Computed values

F-43m SiC(110) on F-43m ScNiBi(110) by r²SCAN+rVV10 with HSE06 band edges => VBO (SiC relative to ScNiBi) -1.84 eV, CBO (SiC relative to ScNiBi) 0.18 eV
orthorhombic perovskite BaTiO3(010) on a hexagonal Si3N4(10-10) substrate by r²SCAN+rVV10 with HSE06 band edges => VBO (BaTiO3 relative to Si3N4) -0.790 eV, CBO (BaTiO3 relative to Si3N4) -3.07 eV
R3c BiFeO3(11-20) on Fm-3m K2Se(110) by r²SCAN+rVV10 with HSE06 band edges => VBO (BiFeO3 relative to K2Se) -0.560 eV, CBO (BiFeO3 relative to K2Se) -0.141 eV
tetragonal InGaSb2(001) [zincblende (100)] on a tetragonal CdSnAs2(100) substrate, coincidence cell 3 by r²SCAN+rVV10 (remark: not checked against measurements) => VBO (InGaSb2 relative to CdSnAs2) 0.56 eV, CBO (InGaSb2 relative to CdSnAs2) 0.41 eV
I-42d ZnGeP2(100) on P-4m2 Ga2AsP(001) [zincblende (100)], fit 4 by r²SCAN+rVV10 (remark: not checked against measurements) => VBO (ZnGeP2 relative to Ga2AsP) -0.11 eV, CBO (ZnGeP2 relative to Ga2AsP) -0.11 eV
cubic CdTe(111)B on a monoclinic Te2O5(100) substrate by r²SCAN+rVV10 with HSE06 band edges => VBO (CdTe relative to Te2O5) 1.85 eV, CBO (CdTe relative to Te2O5) -0.190 eV
trigonal SiO2(10-10) on a cubic ZnS(110) substrate by r²SCAN+rVV10 with HSE06 band edges => VBO (SiO2 relative to ZnS) -2.27 eV; vs experiment: the interface of SiO2 with ZnS: valence band offset 2.8 eV (ZnS's edge is the higher, (111) face)
trigonal MgI2(0001) on a tetragonal K2HgO2(110) substrate by r²SCAN+rVV10 with HSE06 band edges => VBO (MgI2 relative to K2HgO2) -1.40 eV, CBO (MgI2 relative to K2HgO2) -0.553 eV
cubic AlAs(100) on a chalcopyrite MgGeP2(001) substrate, coincidence cell 2 by r²SCAN+rVV10 with dielectric-dependent hybrid r²SCAN band edges (remark: not checked against measurements) => VBO (AlAs relative to MgGeP2) 0.09 eV, CBO (AlAs relative to MgGeP2) 0.06 eV
tetragonal AgInSe2(103) on a chalcopyrite AgGaTe2(103) substrate, coincidence cell 3 by HSE06 (remark: not checked against measurements) => VBO (AgInSe2 relative to AgGaTe2) -0.56 eV, CBO (AgInSe2 relative to AgGaTe2) -0.73 eV
trigonal BaMg2Sb2(0001) on a tetragonal TlInSe2(100) substrate by r²SCAN+rVV10 with HSE06 band edges => VBO (BaMg2Sb2 relative to TlInSe2) 1.20 eV, CBO (BaMg2Sb2 relative to TlInSe2) 1.42 eV
tetragonal AlInAs2(112) [zincblende (110)] on a tetragonal InGaAs2(100) [zincblende (110)] substrate, coincidence cell 4 by HSE06 (remark: not checked against measurements) => VBO (AlInAs2 relative to InGaAs2) -0.26 eV, CBO (AlInAs2 relative to InGaAs2) 0.57 eV